{"compound": "NH4I", "space_group": "P4/nmm", "method": "r2SCAN", "electronic permittivity by r2SCAN": 3.24}
{"compound": "cubic ThCs2Br6", "space_group": "Fm-3m, No. 225", "method": "r2SCAN", "electronic permittivity by r2SCAN": 3.10}
{"compound": "monoclinic Sr4Ba2N3H3", "space_group": "Cm, No. 8", "method": "r2SCAN", "electronic permittivity by r2SCAN": 5.54}
{"compound": "tetragonal AgLiBr2", "space_group": "I41/amd, No. 141", "method": "r2SCAN", "electronic permittivity by r2SCAN": 4.22}
{"compound": "orthorhombic SnSr3Se4", "space_group": "Fmm2, No. 42", "method": "r2SCAN", "electronic permittivity by r2SCAN": 6.78}
{"compound": "orthorhombic potassium iododichloride (KICl2)", "space_group": "Pbca, No. 61", "method": "r2SCAN", "electronic permittivity by r2SCAN": 3.26}
{"compound": "rhombohedral lead metagermanate (PbGeO3)", "space_group": "R-3, No. 148", "method": "r2SCAN", "electronic permittivity by r2SCAN": 4.03}
{"compound": "trigonal TlGeSbO6", "space_group": "P312, No. 149", "method": "r2SCAN", "electronic permittivity by r2SCAN": 4.84}
{"compound": "orthorhombic barium metavanadate (BaV2O6)", "space_group": "C222, No. 21", "method": "r2SCAN", "electronic permittivity by r2SCAN": 3.60}
{"compound": "ZnSO4", "space_group": "P-1", "method": "r2SCAN", "electronic permittivity by r2SCAN": 1.87}
{"compound": "rhombohedral RbTeO3", "space_group": "R3m, No. 160", "method": "r2SCAN", "electronic permittivity by r2SCAN": 8.14}
{"compound": "cubic perovskite caesium cadmium fluoride", "space_group": "Pm-3m, No. 221", "method": "r2SCAN", "electronic permittivity by r2SCAN": 2.53}
{"compound": "orthorhombic AlCuSrS3", "space_group": "Cmcm, No. 63", "method": "r2SCAN", "electronic permittivity by r2SCAN": 6.46}
{"compound": "orthorhombic Cu3PSe3S", "space_group": "Pmn21, No. 31", "method": "r2SCAN", "electronic permittivity by r2SCAN": 10.91}
{"compound": "orthorhombic GaLaBa2O5", "space_group": "Ama2, No. 40", "method": "r2SCAN", "electronic permittivity by r2SCAN": 4.06}
{"compound": "hexagonal CuKSe", "space_group": "P63/mmc, No. 194", "method": "r2SCAN", "electronic permittivity by r2SCAN": 6.56}
{"compound": "hexagonal LaKSe2", "space_group": "P63/mmc, No. 194", "method": "r2SCAN", "electronic permittivity by r2SCAN": 4.84}
{"compound": "BaSn(BO3)2", "space_group": "R-3", "method": "r2SCAN", "electronic permittivity by r2SCAN": 3.04}
{"compound": "orthorhombic AuK5O2I2", "space_group": "Pbam, No. 55", "method": "r2SCAN", "electronic permittivity by r2SCAN": 3.20}
{"compound": "orthorhombic CuLuPbSe3", "space_group": "Cmcm, No. 63", "method": "r2SCAN", "electronic permittivity by r2SCAN": 10.37}
{"compound": "Cs2GeI2Br2", "space_group": "Fmm2", "method": "r2SCAN", "electronic permittivity by r2SCAN": 4.19}
{"compound": "monoclinic TiPN3", "space_group": "Cc, No. 9", "method": "r2SCAN", "electronic permittivity by r2SCAN": 6.31}
{"compound": "orthorhombic MgLi2SiSe4", "space_group": "Pna21, No. 33", "method": "r2SCAN", "electronic permittivity by r2SCAN": 4.46}
{"compound": "tetragonal TiCdNa2S4", "space_group": "I-4, No. 82", "method": "r2SCAN", "electronic permittivity by r2SCAN": 4.49}